Computed values

Within GFN1-xTB (tight binding), monoclinic ordered Sn0.5Ge0.5 (C2/m) is found to have a cell volume V (16 atoms) of 451.2 Å³.
ErGa2 (Imma) was studied in r²SCAN, where its cell volume V equals 233.8 Å³ and its number of formula units Z equals 4.
rhombohedral Li2WO4 (lithium tungsten oxide) (R-3) was studied in PET-OMATPES (a learned potential that was trained on r2SCAN), at its own relaxed structure and not DFT's, where its cell volume V (hexagonal axes) equals 1692 Å³, its number of atoms in the cell equals 126 and its volume per atom equals 13.43 Å³.
Within r²SCAN, rhombohedral La4N2O (R-3m) is found to have a cell volume V (hexagonal axes, Z = 3) of 450.2 Å³.
B2 FeSi was studied in r²SCAN, where its cell volume V (2 atoms) equals 20.32 Å³.
Within optB88-vdW, GeSn4C5 (R3m) is found to have a cell volume V (hexagonal axes, 30 atoms) of 498.2 Å³.
orthorhombic Sr2CaWO6 (strontium calcium tungsten oxide) (Pmmn) was studied in r²SCAN, where its cell volume V (20 atoms) equals 285.0 Å³.
rhombohedral CaClNSr (R-3m) was studied in r²SCAN, where its cell volume V (hexagonal axes, 24 atoms) equals 501.9 Å³.
trigonal Al4PSb3 (P3m1) was studied in r2SCAN+SOC, where its cell volume V equals 216.6 Å³, its number of formula units Z equals 1 and its volume per atom equals 27.07 Å³.
tetragonal intermetallic Nb3Au2 (I4/mmm) was studied in HSE06, where its cell volume V equals 175.3 Å³, its number of formula units Z equals 2 and its volume per atom equals 17.53 Å³.
Within PET-OMat-S (machine-learned potential), orthorhombic GePdSiV (Pmn21) is found to have a cell volume V (8 atoms) of 120.5 Å³.
Within OFR2, beta-FeSe (P4/nmm) is found to have a cell volume V (4 atoms) of 83.80 Å³.
hexagonal intermetallic MnGa2 (P6/mmm) was studied in PET-OMat-S (machine-learned potential) (remark: doubtful: it relaxed to a cell whose proportions differ from the given one's by over 8%), where its cell volume V equals 45.18 Å³, its number of atoms in the cell equals 3 and its volume per atom equals 15.06 Å³.
Within HSE06, trigonal BaGa2H2 (barium gallium hydride) (P-3m1) is found to have a cell volume V of 87.44 Å³ and a number of atoms in the cell of 5.
W2Mo2Se7Te (Pm) was studied in r2SCAN+D3(BJ), where its cell volume V equals 253.8 Å³ and its number of formula units Z equals 1.
rhombohedral intermetallic LaAg2Zn (R-3m) was studied in r²SCAN, where its cell volume V (hexagonal axes, 12 atoms) equals 271.5 Å³.